Calculated properties

compound, symmetry, functional, lightness (L*), a* coordinate in CIELAB color space, CIE b*, C* value in CIELAB color space
Zr3CSbN, "P-3m1, No. 164", DFT-r2SCAN, 82, 1, 11, 11